Computed values

HSE06+SOC predicts that Mg2Si (Fm-3m) has an intrinsic Seebeck coefficient at 300 K of -132 uV/K, an intrinsic Seebeck coefficient at 600 K of -41 uV/K and an intrinsic Seebeck coefficient at 900 K of -29 uV/K.
r2SCAN+SOC gives SrSi2-type barium disilicide (remark: The undoped crystal's own electrons and holes change the coefficient by 10 μV/K or more up to 10¹⁸ per cm³ at 300 K, up to 10²⁰ at 600 K and up to 10²⁰ at 900 K, and the second set's often at heavier doping and lower temperature too. Those values hang on the gap, and on giving electrons and holes the same relaxation time. r2SCAN usually makes a gap too narrow. HSE06 gives these bands a gap of 0.36 eV) an intrinsic Seebeck coefficient at 300 K of 188 uV/K, an intrinsic Seebeck coefficient at 600 K of 133 uV/K and an intrinsic Seebeck coefficient at 900 K of 102 uV/K.